First-principles data

Calculations on PbGa2O4 (Ama2, #40) with r2SCAN+rVV10 yield a unit-cell volume of 412.4 Å³, a number of atoms in the cell of 28 and a volume per atom of 14.73 Å³.